First-principles data

melt-quenched amorphous Hf0.1818Si0.1818N0.1818O0.4545, Ag_Si defect; HSE06 (remark: this method failed its lab check in oxides; a learned potential made the glass); site-to-site standard deviation of the ε(0/-1) transition level relative to the valence band maximum: 0.34 eV; site-to-site standard deviation of the ε(-2/-3) transition level relative to the valence band maximum: 0.43 eV; site-to-site standard deviation of the ε(0/-2) transition level relative to the valence band maximum: 0.17 eV
melt-quenched amorphous Ta0.2857O0.7143, Co_Ta defect; HSE06 (remark: this method failed its lab check; a learned potential made the glass; often metastable; the carrier often lies away from the defect); site-to-site standard deviation of the ε(-3/-4) transition level relative to the valence band maximum: 0.18 eV
amorphous La2O3, F on O's site; HSE06 (remark: this method failed its lab check; a learned potential made the glass; the carrier often lies away from the defect); site-to-site standard deviation of the ε(+1/0) transition level relative to the valence band maximum: 0.17 eV; site-to-site standard deviation of the ε(0/-1) transition level relative to the valence band maximum: 0.19 eV; site-to-site standard deviation of the ε(+1/-1) transition level relative to the valence band maximum: 0.15 eV
melt-quenched amorphous In0.1429Ga0.1429Zn0.1429O0.5714, C_i defect; HSE06 (remark: this method failed its lab check; a learned potential made the glass; only 3 of 6 sites gave a value; often metastable); site-to-site standard deviation of the ε(-1/-2) transition level relative to the valence band maximum: 0.25 eV; site-to-site standard deviation of the ε(-2/-3) transition level relative to the valence band maximum: 0.64 eV
melt-quenched amorphous Al0.4286N0.1429O0.4286, O_i defect; HSE06 (remark: this method failed its lab check in oxides; a learned potential made the glass); site-to-site standard deviation of the ε(+1/0) transition level relative to the valence band maximum: 0.60 eV; site-to-site standard deviation of the ε(0/-1) transition level relative to the valence band maximum: 0.67 eV; site-to-site standard deviation of the ε(+1/-1) transition level relative to the valence band maximum: 0.43 eV; site-to-site standard deviation of the ε(0/-2) transition level relative to the valence band maximum: 0.40 eV
melt-quenched amorphous La0.1818Si0.1818O0.6364, Ta_La defect; HSE06 (remark: this method failed its lab check; a learned potential made the glass); site-to-site standard deviation of the ε(+2/+1) transition level relative to the valence band maximum: 0.48 eV; site-to-site standard deviation of the ε(+1/0) transition level relative to the valence band maximum: 0.56 eV; site-to-site standard deviation of the ε(0/-1) transition level relative to the valence band maximum: 0.22 eV; site-to-site standard deviation of the ε(+2/0) transition level relative to the valence band maximum: 0.45 eV; site-to-site standard deviation of the ε(+1/-1) transition level relative to the valence band maximum: 0.25 eV
amorphous MgAl2O4, W on Al's site; HSE06 (remark: this method failed its lab check; a learned potential made the glass); site-to-site standard deviation of the ε(+3/+2) transition level relative to the valence band maximum: 0.33 eV; site-to-site standard deviation of the ε(+2/+1) transition level relative to the valence band maximum: 0.21 eV; site-to-site standard deviation of the ε(+1/0) transition level relative to the valence band maximum: 0.31 eV; site-to-site standard deviation of the ε(0/-1) transition level relative to the valence band maximum: 0.71 eV
amorphous WO3, Ce on W's site; HSE06 (remark: this method failed its lab check; a learned potential made the glass); site-to-site standard deviation of the ε(0/-1) transition level relative to the valence band maximum: 0.15 eV; site-to-site standard deviation of the ε(-1/-2) transition level relative to the valence band maximum: 0.08 eV; site-to-site standard deviation of the ε(-2/-3) transition level relative to the valence band maximum: 0.42 eV; site-to-site standard deviation of the ε(0/-2) transition level relative to the valence band maximum: 0.07 eV
melt-quenched amorphous Si0.3333O0.6667, Ag_Si defect; HSE06 (remark: this method failed its lab check; a learned potential made the glass; HSE06 spreads holes too much in silica); site-to-site standard deviation of the ε(0/-1) transition level relative to the valence band maximum: 0.62 eV; site-to-site standard deviation of the ε(-1/-2) transition level relative to the valence band maximum: 0.46 eV
melt-quenched amorphous Sc0.4O0.6, F_i defect; HSE06 (remark: this method failed its lab check; a learned potential made the glass); site-to-site standard deviation of the ε(0/-1) transition level relative to the valence band maximum: 0.21 eV
melt-quenched amorphous Si0.3636N0.1818O0.4545, Ni_Si defect; HSE06 (remark: this method failed its lab check in oxides; a learned potential made the glass; HSE06 spreads holes too much in silica; the carrier often lies away from the defect); site-to-site standard deviation of the ε(+1/0) transition level relative to the valence band maximum: 0.38 eV
melt-quenched amorphous Si0.4N0.4O0.2, La_Si defect; HSE06 (remark: this method failed its lab check in oxides; a learned potential made the glass); site-to-site standard deviation of the ε(0/-1) transition level relative to the valence band maximum: 0.47 eV